Crystal & Space group & Method & Result \\
\hline
Cs$_4$P$_2$O$_7$ & Cm & r²SCAN & cell volume V (Z = 2) 531.7 Å³ \\
Zr$_4$Mo$_5$Fe$_3$ & C2/m & PET-OMat-S (machine-learned potential) & cell volume V (24 atoms) 401.2 Å³ \\
In$_4$GaAlAs$_6$ & Cm & LAK & cell volume V (Z = 2) 666.7 Å³; volume per atom 27.78 Å³ \\
Mg$_2$TiCl$_6$ & P-31m & r²SCAN+U+rVV10 & cell volume V 202.4 Å³; number of atoms in the cell 9 \\
Sc$_2$OsC$_2$ & Pnma & r²SCAN+rVV10 & cell volume V (Z = 4) 270.6 Å³ \\
IrPd$_5$Si$_3$ & I-4m2 & GGA-PBEsol & cell volume V 268.7 Å³; number of atoms in the cell 18 \\
RuCo$_2$IrSi$_8$ & Cmmm & GGA-PBEsol & cell volume V (Z = 2) 328.2 Å³ \\
ZrSi$_2$O$_6$ & C2 & GGA-PBEsol & cell volume V (18 atoms) 282.5 Å³ \\
Ir$_4$Cd$_2$B$_3$ & P-3m1 & r²SCAN+rVV10 & cell volume V (Z = 1) 123.4 Å³ \\
K$_3$CrW$_2$O$_9$ & P-3m1 & r²SCAN+U & cell volume V (Z = 1) 178.9 Å³; volume per atom 11.93 Å³ \\
C$_{10}$H$_{11}$Br$_3$N$_4$NiO & P-1 & r²SCAN+rVV10 & cell volume V 715.8 Å³; number of atoms in the cell 60 \\
FeCoIn & I4mm & WC & cell volume V 83.35 Å³; number of formula units Z 2 \\
NaAgCdPbO$_4$ & I-4 & MACE-MPA-0 (machine-learned potential) & cell volume V (16 atoms) 283.3 Å³ \\
HfZrNbN$_3$ & I4mm & PET-OMat-S (machine-learned potential) & cell volume V (Z = 2) 139.8 Å³ \\
ScIn$_2$GaN$_4$ & C2/m & MS0 & cell volume V 186.0 Å³; number of atoms in the cell 16 \\
TlLa$_2$IO$_8$ & C2/m & r²SCAN & cell volume V (24 atoms) 365.0 Å³ \\